Calculated properties

Calculations on Co2AlGe (Pmma) with DFT-r2SCAN yield a unit cell volume of 93.04 Å³ and a number of atoms in the cell of 8.

With DFT-r2SCAN, we obtain for Ga8P3As4Sb (Pm) a unit-cell volume of 359.7 Å³, a number of formula units Z of 1 and a volume per atom of 22.48 Å³.

Calculations on Ag2GeTeO6 (R3) with DFT-r2SCAN yield a cell volume V (hexagonal axes, 30 atoms) of 386.2 Å³.

Calculations on ordered SrTe0.5S0.5 (P4/mmm) with DFT-PBEsol yield a unit cell volume of 126.6 Å³, a number of atoms in the cell of 4 and a volume per atom of 31.64 Å³.

Calculations on CuIn31P32 (P-43m) with r²SCAN+rVV10 yield a unit cell volume of 1612 Å³ and a number of formula units Z of 1.

With N12, we obtain for ordered Mg0.5Cd0.5Y (P4mm) a unit cell volume of 105.0 Å³ and a number of atoms in the cell of 4.

With DFT-r2SCAN, we obtain for Cs2K2Mg4Sb3As (I4mm) a volume of the unit cell of 807.6 Å³ and a number of formula units Z of 2.

Calculations on chalcopyrite BeSnP2 with DFT-r2SCAN yield a conventional cell volume of 318.4 Å³ and a number of atoms in the cell of 16.